Simulation summary

compound & symmetry & method & result \\
\hline
calcium magnesium silicide & Pnma & GGA-PBEsol & unit cell volume (12 atoms) 267.9 Å³; volume per atom 22.33 Å³ \\
SrAg$_2$S$_2$ & P-3m1 & PET-OMat-S (machine-learned potential) & unit cell volume (5 atoms) 113.3 Å³; volume per atom 22.65 Å³ \\
Hf$_3$Rh$_6$Zn$_2$Ga & Immm & HSEsol & unit cell volume 354.7 Å³; number of atoms in the cell 24; volume per atom 14.78 Å³ \\
Cu$_2$Al$_3$ & P-3m1 & GGA-PBEsol & unit cell volume (5 atoms) 72.60 Å³ \\
CsZnAs & P-6m2 & DFT-LDA & unit cell volume 86.16 Å³; number of formula units Z 1 \\
La$_2$ScInO$_6$ & Fm-3m & SevenNet-l3i5 (machine-learned potential) & unit cell volume (40 atoms) 559.3 Å³ \\
Pd$_6$CuIn$_2$ & C2/m & GGA-PBEsol & unit cell volume (18 atoms) 275.2 Å³ \\
tetragonal spinel LiZnNbO4 & P4322 & r2SCAN+rVV10 & unit cell volume (Z = 4) 305.2 Å³ \\
BaMgAg & P-6m2 & PET-OMAD-S (machine-learned potential) & unit cell volume 94.92 Å³; number of atoms in the cell 3; volume per atom 31.64 Å³ \\
Sr$_3$Zn$_5$ & C2/m & r²SCAN & unit cell volume (32 atoms) 849.6 Å³ \\
NbRh & P4/mmm & TM & unit cell volume (Z = 1) 31.08 Å³ \\
Sb$_4$Te$_3$ & R-3m & GGA-PBEsol & unit cell volume (hexagonal axes) 649.9 Å³; number of atoms in the cell 21 \\
Fe$_3$Cr$_2$F$_{15}$ & C2/c & r2SCAN+U & unit cell volume 980.8 Å³; number of atoms in the cell 80; volume per atom 12.26 Å³ \\
Mn2B5 & C2/m & GGA-PBEsol & unit cell volume 207.8 Å³; number of formula units Z 4; volume per atom 7.420 Å³ \\
molybdenum diselenide & C2/m & rVV10 & unit cell volume (12 atoms) 259.8 Å³ \\
Ca$_2$TaTe$_4$ & P2/m & r²SCAN & unit cell volume 2405 Å³; number of formula units Z 11 \\
LiFe$_3$Co$_3$P$_4$ & P-6m2 & r²SCAN & unit cell volume 126.1 Å³; number of formula units Z 1 \\
Ca2LaMn2O7 & Cmc21 & r²SCAN & unit cell volume (Z = 4) 565.9 Å³ \\
GaNbMoO$_7$ & Pna2$_1$ & r2SCAN+rVV10 & unit cell volume (40 atoms) 452.0 Å³ \\
ZnIn$_2$SiO$_6$ & R-3 & GGA-PBEsol & unit cell volume (hexagonal axes) 316.1 Å³; number of atoms in the cell 30 \\
Ti$_2$Ag & Fmmm & GGA-PBEsol & unit cell volume (12 atoms) 199.1 Å³ \\
lutetium titanate & P2$_1$ & r²SCAN & unit cell volume (Z = 4) 498.1 Å³; volume per atom 11.32 Å³ \\
AgGaSeS & I212121 & PET-OMat-S+D3(BJ) (machine-learned potential) & unit cell volume 365.6 Å³; number of formula units Z 4; volume per atom 22.85 Å³ \\
UPdCu$_4$ & F-43m & r²SCAN & unit cell volume (24 atoms) 350.4 Å³ \\
thallium selenate & Pnma & r2SCAN+rVV10 & unit cell volume (28 atoms) 506.5 Å³ \\
cubic perovskite yttrium orthoaluminate & - & GGA-PBE & unit cell volume 51.40 Å³; number of formula units Z 1 \\
Ta$_9$B$_{16}$N$_{25}$ & P3 & r²SCAN & unit cell volume 392.0 Å³; number of formula units Z 1 \\
zinc-blende InP & F-43m & PBEsol+D3(BJ) & unit cell volume 200.6 Å³; number of atoms in the cell 8 \\
ruthenium tetraboride & Pmmn & r2SCAN+rVV10 & unit cell volume (Z = 2) 80.40 Å³ \\
ZrIrBi & F-43m & DFT-LDA & unit cell volume (12 atoms) 255.6 Å³ \\
Hf2ZrN & Cmmm & DFT-LDA & unit cell volume 133.8 Å³; number of atoms in the cell 8; volume per atom 16.72 Å³ \\
CoCu & P4/nmm & PET-OMat-S (machine-learned potential) & unit cell volume (4 atoms) 45.37 Å³ \\